Simulation summary

δ-titanium(II) hydride (Fm-3m, No. 225); rSCAN; unit cell volume (12 atoms): 85.17 Å³
RuCo4 (C2/m, No. 12); PBEsol; volume of the unit cell: 109.2 Å³; number of atoms in the cell: 10